DFT results

| Crystal | Space group | Functional | Net moment per formula unit [μB] |
|---|---|---|---|
| hexagonal Pd3MgSrGe | P-6m2, #187 | r²SCAN | 0.00 |